Q: What does r2SCAN give for Ca2CdN2 (I4/mmm, tetragonal)?
A: The calculated density is 4.28 g/cm³, the energy above the convex hull of competing phases is 4 meV atom⁻¹ and the crystal binding energy relative to isolated atoms is 3.65 eV/atom.